Computed values

Formula  Symmetry  experiment  Theory  Result
In1 Se3 Y1  R3m  -  r2SCAN+rVV10  density 5.12 g/cm3; energy above the lowest-energy combination of other phases 26 meV/atom; cohesive energy (E_coh) 4.43 eV per atom
Cu1 I1 Te2  P21/c  optical gap 1.2 eV (single crystal, 298 K, spectral reflectance)  DFT-HSE06  calculated energy band gap 1.50 eV